{"formula": "tetragonal CaLaS2", "sg": "P4/mmm", "xc": "DFT-r2SCAN", "ε_2^inter(0.5 eV)": 0.63, "ε_2^inter(0.75 eV)": 0.26, "ε_2^inter(1 eV)": 0.24, "ε_2^inter(1.25 eV)": 0.47, "ε_2^inter(1.5 eV)": 0.95, "ε_2^inter(2 eV)": 1.4}